Calculated properties

Crystal & Space group & Functional & Remark & Total magnetic moment per formula unit [μB] \\
\hline
ThFe12 & Cmmm & r²SCAN & - & 30.53 \\
AcGaIO$_{6}$ & P312, trigonal & r²SCAN & - & 0.97 \\
MnRu2Ge & Fm-3m & PBE & not the ground state & 3.04 \\
Cs$_{2}$WNBr$_{5}$ & I4mm, tetragonal & HSE06 & - & 0.00 \\
FeTi$_{3}$N$_{2}$ & P6$_{3}$/mmc, hexagonal & PBEsol & the magnetic order is undecided & 0.00 \\
ThPt$_{5}$ & F-43m, cubic & r²SCAN & - & 0.00 \\
CuSeO$_{4}$ & Cmcm, orthorhombic & PBEsol+D3 & other calculations of this phase find no net moment & 1.00 \\
Y$_{2}$O$_{3}$ & R-3c, rhombohedral & r²SCAN & - & 0.00 \\
Fe9Al2Ga & Immm & PBEsol & another spin order may be lower & 17.45 \\
CsTa2WSi6N12 & P-62m & r²SCAN & - & 0.00 \\
GeSi$_{9}$C$_{10}$ & Cm, monoclinic & r²SCAN & - & 0.00 \\
K2SnCl4 & Cc & r2SCAN+rVV10 & - & 0.00 \\